Formula; Space group; Method; Remark; Result
SnGe; I-4m2, #119; DFT-PBEsol; -; "unit-cell volume 90.03 Å³; number of formula units Z 2"
RbNi(SO4)2; P-3, #147; r2SCAN+U; -; "unit cell volume 165.4 Å³; number of formula units Z 1; volume per atom 13.78 Å³"
HfCrCo; Amm2; DFT-r2SCAN; -; "unit cell volume 349.9 Å³; number of atoms in the cell 24"
Y3Ag2; Cmmm, #65; r2SCAN+SOC; -; "volume of the conventional unit cell 267.2 Å³; number of formula units Z 2; volume per atom 26.72 Å³"
Zr4I5Br3; Pm; HSEsol; -; "conventional cell volume (12 atoms) 361.0 Å³; volume per atom 30.08 Å³"
Fe; Fm-3m, #225; DFT-PBEsol; doubtful; unit cell volume (4 atoms) 39.39 Å³
LaIr2O6; P-31m, #162; SOGGA; -; unit cell volume (Z = 1) 120.4 Å³
CaFe4Si2; P42/mnm, #136; DFT-r2SCAN; -; "unit cell volume (14 atoms) 203.3 Å³; volume per atom 14.52 Å³"